First-principles data

Crystal & Space group & System & Theory & Remark & Result \\
\hline
4H-GaSe & - & substitutional N impurity at the Se site, Wyckoff position 2b at (1/3, 2/3, 0.61) & r²SCAN+rVV10 with HSE06 band edges & - & transition level above valence band (0/-1) 0.13 eV; transition level below conduction band (0/-1) 1.73 eV \\
gold niobium telluride Au3NbTe4 & P-43m, cubic & substitutional W impurity at the Nb site & HSE06 & - & transition level above valence band (+1/0) 0.93 eV; transition level below conduction band (+1/0) 0.65 eV; transition level above valence band (0/-1) 1.42 eV; transition level below conduction band (0/-1) 0.16 eV \\
Cs(NH3)NH2 & Pnma, orthorhombic & substitutional K impurity at the Cs site & r²SCAN with HSE06 band edges & - & transition level above valence band (+1/0) 0.89 eV; transition level below conduction band (+1/0) 3.04 eV \\
mercury beryllium telluride Hg2BeTe3 & Cmc21, orthorhombic & substitutional Li impurity at the Hg site & r²SCAN+rVV10 with HSE06 band edges & - & transition level above valence band (0/-1) 0.02 eV; transition level below conduction band (0/-1) 1.20 eV \\
ordered Mg0.75Cd0.25Te & P-43m, cubic & substitutional Nd impurity at the Cd site & HSE06 & further charges may be stable; 4f levels left out & transition level above valence band (+1/0) 2.71 eV; transition level below conduction band (+1/0) 0.04 eV \\
ZrO2 & Pca21 & Ti on Zr's site & r²SCAN with HSE06 band edges & - & transition level above valence band (+2/0) 0.89 eV; transition level below conduction band (+2/0) 4.61 eV; transition level above valence band (0/-1) 4.01 eV; transition level below conduction band (0/-1) 1.48 eV; transition level above valence band (-1/-2) 4.84 eV; transition level below conduction band (-1/-2) 0.65 eV \\
WZ InP & - & substitutional Sn impurity at the In site & r²SCAN+rVV10 with HSE06 band edges & - & transition level above valence band (+1/0) 1.47 eV; transition level below conduction band (+1/0) 0.01 eV \\
Cu2In2Se3S & C2, monoclinic & substitutional F impurity at the Se site, Wyck. 2a, frac. coords. 0 0.77 0 & HSE06 & - & transition level above valence band (+1/0) 0.88 eV; transition level below conduction band (+1/0) 0.00 eV \\
Sr4SbAsO & I4mm, tetragonal & As antisite on the O site & r²SCAN+rVV10 with HSE06 band edges & - & transition level above valence band (+2/+1) 0.12 eV; transition level below conduction band (+2/+1) 1.62 eV; transition level above valence band (+1/0) 0.47 eV; transition level below conduction band (+1/0) 1.27 eV; transition level above valence band (0/-1) 1.55 eV \\
Ga5As3S3 & Pmm2 & As on Ga's site, site 1a at 0 0 0 & HSE06 & further charges may be stable & transition level above valence band (+2/+1) 0.56 eV; transition level below conduction band (+2/+1) 1.15 eV; transition level above valence band (+1/0) 1.02 eV; transition level below conduction band (+1/0) 0.69 eV \\
ordered In0.75Al0.25N & Cm, monoclinic & H at an interstitial site & DD-RSH-CAM & - & transition level above valence band (+1/0) 1.52 eV; transition level below conduction band (+1/0) 0.01 eV \\
AgPbAsS3 & P21/c & As vacancy & HSE06 & - & transition level above valence band (+2/+1) 0.18 eV; transition level below conduction band (+2/+1) 1.90 eV; transition level above valence band (+1/-1) 1.20 eV; transition level below conduction band (+1/-1) 0.89 eV; transition level above valence band (-1/-3) 1.38 eV; transition level below conduction band (-1/-3) 0.71 eV \\